First-principles data

When ZrCdKF7 (space group Cmcm, No. 63) is calculated with DFT (r2SCAN), the unit cell volume is 632.0 Å³ and the number of atoms in the cell is 40.

We ran DFT-PBE on damiaoite (In2Pt) and found that its unit cell volume is 269.5 Å³, its number of formula units Z is 4 and its volume per atom is 22.46 Å³.

When TiIrRhAl (space group Imm2) is calculated with DFT-PBEsol, the volume of the conventional unit cell (Z = 2) is 111.7 Å³.

When FeB2 (space group Pnma) is calculated with DFT (r2SCAN), the unit cell volume (Z = 4) is 87.24 Å³.

When Zn4GeTeSe4 (space group I4/m, No. 87) is calculated with DFT-PBEsol, the unit cell volume is 394.9 Å³ and the number of atoms in the cell is 20.

When Cd2La2Sb2N (space group I4/mmm) is calculated with PET-OMAD-S (machine-learned potential), the unit-cell volume (14 atoms) is 346.6 Å³.

When Ta2NbWMo2 (space group Cmmm) is calculated with optPBE-vdW, the cell volume is 204.1 Å³ and the number of formula units Z is 2.

When HgZnCd4Se6 (space group Cm, No. 8) is calculated with HISS+SOC, the unit cell volume (24 atoms) is 658.5 Å³ and the volume per atom is 27.44 Å³.

When Sn2NiP3 (space group Cm, No. 8) is calculated with PET-OMat-S (machine-learned potential), the volume of the unit cell is 536.8 Å³, the number of formula units Z is 4 and the volume per atom is 22.37 Å³.

We ran DFT (r2SCAN) on CdO (space group P63mc) and found that its cell volume is 130.4 Å³, its number of atoms in the cell is 8 and its volume per atom is 16.30 Å³.

We ran DFT-PBE on Mg2CdZn2CuO6 (space group Cm) and found that its volume of the unit cell (Z = 2) is 310.7 Å³.

When AgPd3AuNi (space group P-6m2, No. 187) is calculated with optPBE-vdW, the unit cell volume is 95.94 Å³ and the number of atoms in the cell is 6.